Hf2ZrAl [P4/mmm] by PBEsol => volume 20 Å³/atom
orthorhombic Cl1 Ge1 H3 [Cmc21], in the unit cell of SiH3Cl by HSE06+D3 => computed energy band gap 6.1 eV